{"formula": "Al₅TlAc₅", "sg": "P6̄m2, no. 187", "xc": "r2SCAN meta-GGA", "interband ε2 (0.5 eV)": 61, "interband ε2 (0.75 eV)": 52, "interband ε2 (1 eV)": 44, "interband ε2 (1.25 eV)": 41, "interband ε2 (1.5 eV)": 34, "interband ε2 (2 eV)": 27}
{"formula": "NpSrNa₂Cl₈", "sg": "P2/m, no. 10", "xc": "r2SCAN+rVV10", "energy above hull [meV/atom]": 57, "cohesive energy [eV/atom]": 3.95, "density [g/cm³]": 3.17, "formation energy with spin-orbit coupling [eV/atom]": -2.317}